| formula | space group | theory | remark | result |
|---|---|---|---|---|
| La2Pd4Si3P | P4mm | DFT-r2SCAN | - | volume of the unit cell (Z = 1) 181.2 Å³ |
| SrPbSO6 | P312 | DFT (LDA) | - | cell volume V (9 atoms) 116.1 Å³ |
| AsCa2GePt6 | No. 59 | DFT-r2SCAN | - | cell volume V 392.8 Å³; number of formula units Z 2; volume per atom 19.64 Å³ |
| rhombohedral TiF3 | R-3c | PET-OMATPES (a learned potential that was trained on r²SCAN), at its own relaxed structure and not DFT's | in space group Pm-3m | volume of the conventional unit cell (hexagonal axes, Z = 6) 363.8 Å³ |
| AsB4Sb3 | No. 115 | PET-MAD-S 1.6 (machine-learned potential) | - | volume of the unit cell (8 atoms) 135.3 Å³ |
| Co2Ni intermetallic | No. 62 | DFT-r2SCAN | - | volume of the unit cell 128.2 Å³; number of atoms in the cell 12 |
| Ge5HfN4O6 | No. 8 | DFT-PBEsol | - | volume of the conventional unit cell 360.8 Å³; number of atoms in the cell 32 |
| CaCu5-type Cu5La | - | DFT-r2SCAN | - | unit cell volume (Z = 1) 93.27 Å³ |
| ClLaTe | No. 129 | SCAN | - | volume of the conventional unit cell (6 atoms) 172.1 Å³ |
| ScTiCuGa intermetallic | No. 99 | DFT-PBEsol | - | cell volume (4 atoms) 63.65 Å³ |
| BaSrZn2In2 intermetallic | No. 164 | SG4 | - | volume of the conventional unit cell 167.9 Å³; number of formula units Z 1 |
| La4NiAl3 | Pmm2 | DFT-PBEsol | - | volume of the unit cell (Z = 1) 211.0 Å³ |